At the r2SCAN level, tetragonal CoMnLaGe2 [I-4m2, tetragonal] shows a plasma frequency ωp of 0.79 eV, a r.m.s. Fermi speed of 1.73 ×10⁵ m/s, a product of resistivity and mean free path of 171 ×10⁻¹⁶ Ω m², a lowest free-carrier plasma energy of 0.55 eV, a largest intraband plasma frequency of 1.12 eV and a best-axis ρλ of 107 ×10⁻¹⁶ Ω m². According to r2SCAN, tetragonal ordered Mg3In0.8Al0.2 [P4/mmm, tetragonal] has a plasma frequency ωp of 7.35 eV, a r.m.s. Fermi speed of 10.9 ×10⁵ m/s, a product of resistivity and mean free path of 10.3 ×10⁻¹⁶ Ω m², a lowest free-carrier plasma energy of 7.03 eV, a largest intraband plasma frequency of 7.50 eV and a best-axis ρλ of 9.93 ×10⁻¹⁶ Ω m². According to r2SCAN, rhombohedral Au15Sr2Sb2 [R-3m, rhombohedral] has a plasma frequency ωp of 3.92 eV, a r.m.s. Fermi speed of 6.36 ×10⁵ m/s, a product of resistivity and mean free path of 21.8 ×10⁻¹⁶ Ω m², a lowest free-carrier plasma energy of 3.28 eV, a largest intraband plasma frequency of 4.96 eV and a best-axis ρλ of 14.7 ×10⁻¹⁶ Ω m². At the r2SCAN+U level, monoclinic RhNiAg2F8 [P2/m, monoclinic] shows a plasma frequency ωp of 0.64 eV, a r.m.s. Fermi speed of 1.17 ×10⁵ m/s, a product of resistivity and mean free path of 158 ×10⁻¹⁶ Ω m², a lowest free-carrier plasma energy of 0.30 eV, a largest intraband plasma frequency of 0.85 eV and a best-axis ρλ of 92.4 ×10⁻¹⁶ Ω m². According to r2SCAN, La2IrAg [Pnma] has a plasma frequency ωp of 2.32 eV, a r.m.s. Fermi speed of 2.73 ×10⁵ m/s, a product of resistivity and mean free path of 27.1 ×10⁻¹⁶ Ω m², a lowest free-carrier plasma energy of 2.07 eV, a largest intraband plasma frequency of 2.50 eV and a best-axis ρλ of 24.0 ×10⁻¹⁶ Ω m². According to r2SCAN, UTcS3 [Pnma] has a plasma frequency ωp of 0.97 eV, a r.m.s. Fermi speed of 1.22 ×10⁵ m/s, a product of resistivity and mean free path of 68.1 ×10⁻¹⁶ Ω m², a lowest free-carrier plasma energy of 0.96 eV, a largest intraband plasma frequency of 0.97 eV and a best-axis ρλ of 65.3 ×10⁻¹⁶ Ω m². At the r2SCAN level, tetragonal ZnNi4La2Si3 [P-4m2, tetragonal] shows a plasma frequency ωp of 3.89 eV, a r.m.s. Fermi speed of 4.29 ×10⁵ m/s, a product of resistivity and mean free path of 14.5 ×10⁻¹⁶ Ω m², a lowest free-carrier plasma energy of 2.85 eV, a largest intraband plasma frequency of 4.32 eV and a best-axis ρλ of 11.8 ×10⁻¹⁶ Ω m². At the r2SCAN level, Ca2MgCu2 [C2/c] shows a plasma frequency ωp of 4.28 eV, a r.m.s. Fermi speed of 5.47 ×10⁵ m/s, a product of resistivity and mean free path of 16.1 ×10⁻¹⁶ Ω m², a lowest free-carrier plasma energy of 3.99 eV, a largest intraband plasma frequency of 4.72 eV and a best-axis ρλ of 14.0 ×10⁻¹⁶ Ω m². According to r2SCAN, trigonal Pd12La2Sb7 [P-3, trigonal] has a plasma frequency ωp of 2.76 eV, a r.m.s. Fermi speed of 4.15 ×10⁵ m/s, a product of resistivity and mean free path of 28.6 ×10⁻¹⁶ Ω m², a lowest free-carrier plasma energy of 2.04 eV, a largest intraband plasma frequency of 3.81 eV and a best-axis ρλ of 16.1 ×10⁻¹⁶ Ω m². At the r2SCAN level, CuFe3Cr8S16 [P-4m2] shows a plasma frequency ωp of 0.60 eV, a r.m.s. Fermi speed of 0.80 ×10⁵ m/s, a product of resistivity and mean free path of 124 ×10⁻¹⁶ Ω m², a lowest free-carrier plasma energy of 0.52 eV, a largest intraband plasma frequency of 0.74 eV and a best-axis ρλ of 85.8 ×10⁻¹⁶ Ω m². At the r2SCAN+rVV10 level, orthorhombic Bi3In5 [Cmmm, orthorhombic] shows a plasma frequency ωp of 6.90 eV, a r.m.s. Fermi speed of 10.0 ×10⁵ m/s, a product of resistivity and mean free path of 11.1 ×10⁻¹⁶ Ω m², a lowest free-carrier plasma energy of 6.14 eV, a largest intraband plasma frequency of 7.43 eV and a best-axis ρλ of 9.46 ×10⁻¹⁶ Ω m². According to r2SCAN, Pd6Au2Sb [C2/m] has a plasma frequency ωp of 3.91 eV, a r.m.s. Fermi speed of 4.19 ×10⁵ m/s, a product of resistivity and mean free path of 15.1 ×10⁻¹⁶ Ω m², a lowest free-carrier plasma energy of 3.61 eV, a largest intraband plasma frequency of 4.27 eV and a best-axis ρλ of 13.2 ×10⁻¹⁶ Ω m². According to r2SCAN, orthorhombic Ga4CuNiSc2 [Amm2, orthorhombic] has a plasma frequency ωp of 3.38 eV, a r.m.s. Fermi speed of 5.23 ×10⁵ m/s, a product of resistivity and mean free path of 24.0 ×10⁻¹⁶ Ω m², a lowest free-carrier plasma energy of 2.46 eV, a largest intraband plasma frequency of 3.91 eV and a best-axis ρλ of 17.7 ×10⁻¹⁶ Ω m². According to r2SCAN, orthorhombic In6LaCa5 [Cmmm, orthorhombic] has a plasma frequency ωp of 4.48 eV, a r.m.s. Fermi speed of 7.06 ×10⁵ m/s, a product of resistivity and mean free path of 18.1 ×10⁻¹⁶ Ω m², a lowest free-carrier plasma energy of 4.16 eV, a largest intraband plasma frequency of 4.77 eV and a best-axis ρλ of 15.9 ×10⁻¹⁶ Ω m². According to r2SCAN, tetragonal Sn3Y4La2O2 [I4/mmm, tetragonal] has a plasma frequency ωp of 1.94 eV, a r.m.s. Fermi speed of 2.92 ×10⁵ m/s, a product of resistivity and mean free path of 40.9 ×10⁻¹⁶ Ω m², a lowest free-carrier plasma energy of 1.42 eV, a largest intraband plasma frequency of 2.16 eV and a best-axis ρλ of 34.2 ×10⁻¹⁶ Ω m². At the r2SCAN level, Zr2TiCo3 [Imma] shows a plasma frequency ωp of 3.85 eV, a r.m.s. Fermi speed of 3.99 ×10⁵ m/s, a product of resistivity and mean free path of 14.4 ×10⁻¹⁶ Ω m², a lowest free-carrier plasma energy of 3.74 eV, a largest intraband plasma frequency of 3.95 eV and a best-axis ρλ of 14.0 ×10⁻¹⁶ Ω m². According to r2SCAN, Sc6Sb2TeSe3 [C2/m] has a plasma frequency ωp of 3.03 eV, a r.m.s. Fermi speed of 4.08 ×10⁵ m/s, a product of resistivity and mean free path of 23.2 ×10⁻¹⁶ Ω m², a lowest free-carrier plasma energy of 2.60 eV, a largest intraband plasma frequency of 3.49 eV and a best-axis ρλ of 18.3 ×10⁻¹⁶ Ω m². According to r2SCAN, tetragonal ZnZr5Sb2 [I4/mcm, tetragonal] has a plasma frequency ωp of 2.59 eV, a r.m.s. Fermi speed of 3.13 ×10⁵ m/s, a product of resistivity and mean free path of 24.3 ×10⁻¹⁶ Ω m², a lowest free-carrier plasma energy of 2.02 eV, a largest intraband plasma frequency of 3.46 eV and a best-axis ρλ of 14.5 ×10⁻¹⁶ Ω m². According to r2SCAN, tetragonal Zn4Cu5Ni [P4/mmm, tetragonal] has a plasma frequency ωp of 7.64 eV, a r.m.s. Fermi speed of 9.26 ×10⁵ m/s, a product of resistivity and mean free path of 8.38 ×10⁻¹⁶ Ω m², a lowest free-carrier plasma energy of 7.48 eV, a largest intraband plasma frequency of 7.72 eV and a best-axis ρλ of 7.93 ×10⁻¹⁶ Ω m². At the r2SCAN level, tetragonal Sn2Sc2Sr2O [I4/mmm, tetragonal] shows a plasma frequency ωp of 0.85 eV, a r.m.s. Fermi speed of 4.00 ×10⁵ m/s, a product of resistivity and mean free path of 339 ×10⁻¹⁶ Ω m², a lowest free-carrier plasma energy of 0.26 eV, a largest intraband plasma frequency of 1.03 eV and a best-axis ρλ of 241 ×10⁻¹⁶ Ω m². According to r2SCAN, Mg3Rh3Si8 [F-43m] has a plasma frequency ωp of 2.38 eV, a r.m.s. Fermi speed of 2.96 ×10⁵ m/s and a product of resistivity and mean free path of 27.1 ×10⁻¹⁶ Ω m². According to r2SCAN, Ti6CS2 [C2/m] has a plasma frequency ωp of 2.75 eV, a r.m.s. Fermi speed of 2.58 ×10⁵ m/s, a product of resistivity and mean free path of 17.7 ×10⁻¹⁶ Ω m², a lowest free-carrier plasma energy of 2.22 eV, a largest intraband plasma frequency of 3.24 eV and a best-axis ρλ of 12.4 ×10⁻¹⁶ Ω m². According to r2SCAN, cubic SnCuPt6 [Fm-3m, cubic] has a plasma frequency ωp of 4.17 eV, a r.m.s. Fermi speed of 3.53 ×10⁵ m/s and a product of resistivity and mean free path of 10.5 ×10⁻¹⁶ Ω m². At the r2SCAN level, tetragonal PdNi6Co [P4/mmm, tetragonal] shows a plasma frequency ωp of 6.29 eV, a r.m.s. Fermi speed of 4.27 ×10⁵ m/s, a product of resistivity and mean free path of 7.16 ×10⁻¹⁶ Ω m², a lowest free-carrier plasma energy of 6.14 eV, a largest intraband plasma frequency of 6.37 eV and a best-axis ρλ of 6.80 ×10⁻¹⁶ Ω m². At the r2SCAN level, Ni6PdPt3 [P21/m] shows a plasma frequency ωp of 4.51 eV, a r.m.s. Fermi speed of 3.33 ×10⁵ m/s, a product of resistivity and mean free path of 12.5 ×10⁻¹⁶ Ω m², a lowest free-carrier plasma energy of 4.37 eV, a largest intraband plasma frequency of 4.59 eV and a best-axis ρλ of 11.6 ×10⁻¹⁶ Ω m². According to r2SCAN, hexagonal ZnAuAg [P-6m2, hexagonal] has a plasma frequency ωp of 8.58 eV, a r.m.s. Fermi speed of 13.2 ×10⁵ m/s, a product of resistivity and mean free path of 8.96 ×10⁻¹⁶ Ω m², a lowest free-carrier plasma energy of 7.98 eV, a largest intraband plasma frequency of 8.87 eV and a best-axis ρλ of 8.67 ×10⁻¹⁶ Ω m². According to r2SCAN, tetragonal In3NiLa [I4mm, tetragonal] has a plasma frequency ωp of 4.50 eV, a r.m.s. Fermi speed of 6.12 ×10⁵ m/s, a product of resistivity and mean free path of 15.3 ×10⁻¹⁶ Ω m², a lowest free-carrier plasma energy of 4.46 eV, a largest intraband plasma frequency of 4.51 eV and a best-axis ρλ of 15.1 ×10⁻¹⁶ Ω m². At the r2SCAN level, trigonal YbLi3Sb2 [P-3m1, trigonal] shows a plasma frequency ωp of 2.19 eV, a r.m.s. Fermi speed of 2.12 ×10⁵ m/s, a product of resistivity and mean free path of 31.6 ×10⁻¹⁶ Ω m², a lowest free-carrier plasma energy of 1.63 eV, a largest intraband plasma frequency of 2.42 eV and a best-axis ρλ of 28.9 ×10⁻¹⁶ Ω m². At the r2SCAN level, cubic HgNi [Pm-3m, cubic] shows a plasma frequency ωp of 6.09 eV, a r.m.s. Fermi speed of 6.08 ×10⁵ m/s and a product of resistivity and mean free path of 8.20 ×10⁻¹⁶ Ω m². At the r2SCAN level, Y4CoGa3 [Pmm2] shows a plasma frequency ωp of 2.62 eV, a r.m.s. Fermi speed of 3.15 ×10⁵ m/s, a product of resistivity and mean free path of 23.9 ×10⁻¹⁶ Ω m², a lowest free-carrier plasma energy of 1.49 eV, a largest intraband plasma frequency of 3.20 eV and a best-axis ρλ of 16.7 ×10⁻¹⁶ Ω m². According to r2SCAN, Ca3Pd4In4 [Immm] has a plasma frequency ωp of 4.38 eV, a r.m.s. Fermi speed of 6.25 ×10⁵ m/s, a product of resistivity and mean free path of 17.0 ×10⁻¹⁶ Ω m², a lowest free-carrier plasma energy of 3.98 eV, a largest intraband plasma frequency of 4.81 eV and a best-axis ρλ of 14.0 ×10⁻¹⁶ Ω m². At the r2SCAN+rVV10 level, monoclinic InBaGe2Se6 [C2/c, monoclinic] shows a plasma frequency ωp of 2.08 eV, a r.m.s. Fermi speed of 4.49 ×10⁵ m/s, a product of resistivity and mean free path of 53.7 ×10⁻¹⁶ Ω m², a lowest free-carrier plasma energy of 1.19 eV, a largest intraband plasma frequency of 3.11 eV and a best-axis ρλ of 25.3 ×10⁻¹⁶ Ω m².